Calculated properties

Ca2B6O11 [P21/c], C on O's site, site 4e at 0.11 0.64 0.03 | HSE06 (remark: further charges may be stable) | ε(4+/2+) − E_v 1.04 eV | E_c − ε(4+/2+) 6.48 eV | ε(2+/+) − E_v 2.40 eV | E_c − ε(2+/+) 5.12 eV | ε(+/0) − E_v 2.85 eV | E_c − ε(+/0) 4.67 eV